According to r2SCAN+rVV10, RbScF4 in P2_1/m has a density of 3.33 g/cm³ and a cohesive energy of 5.35 eV/atom.
At the r2SCAN+rVV10 level, monoclinic GeP in C2/m shows a density of 4.02 g/cm³, an energy above competing phases of -13 meV/atom and a cohesive energy of 3.82 eV/atom. In experiments on GeP (tetragonal high-pressure phase (distorted NaCl), quenched, I4mm), the density is 4.9 g/cm³ (X-ray density).
At the DFT (r2SCAN) level, BaLaCuO2(BO3) in P4bm shows a density of 6.12 g/cm³, an energy above competing phases of -18 meV/atom and a cohesive energy of 6.09 eV/atom.
According to r2SCAN+rVV10, Ga2I3 in P21/c has a density of 4.70 g/cm³ and a cohesive energy of 2.52 eV/atom.